Calculated properties

NiSi(101)/Si(111) interface with P substituted for Si, 1.95×10¹⁴ per cm² by r²SCAN (remark: an idealized interface; this method failed its lab check) -> segregation energy (from the interior of Si) -1.28 eV, segregation energy (from the interior of NiSi) -1.06 eV, partition energy (inside NiSi less inside Si) -0.22 eV, shift of the electron barrier (doped less clean) 0.02 eV
Sc-for-Ga or Sc-for-In substitution at the heterointerface of In0.5Ga0.5As on (001)-oriented InP, 1.43×10¹⁴ per cm² by HSE -> segregation energy (from the interior of InP) -0.01 eV, segregation energy (from the interior of In0.5Ga0.5As) -0.22 eV, partition energy (inside In0.5Ga0.5As less inside InP) 0.20 eV, shift of the band offsets (In0.5Ga0.5As less InP) 0.00 eV
Er substituting for Co at the sevenfold-coordinated CoSi2(001)/Si(001) interface, 1.69×10¹⁴ per cm² by HSE (remark: another sort of site lies lower; the contact is strongly strained; a lone dopant may differ; an idealized interface; the same calculation in r2SCAN failed its lab check) -> segregation energy (from the interior of CoSi2) -4.07 eV
substitutional Ge on the Si site at the C49-TiSi2(131)/Si(111) interface, 1.3×10¹⁴ per cm² by r²SCAN (remark: an idealized interface; this method failed its lab check) -> segregation energy (from the interior of Si) -0.07 eV, segregation energy (from the interior of C49-TiSi2) -0.37 eV, partition energy (inside C49-TiSi2 less inside Si) 0.30 eV, shift of the electron barrier (doped less clean) -0.01 eV